r2SCAN with HSE06 band edges gives Pm on Ga's site in GaAlF6 (space group R-3) (in the growth that favours it most) (remark: further charges may be stable) an energy of defect formation with the Fermi level at the gap centre of 1.67 eV.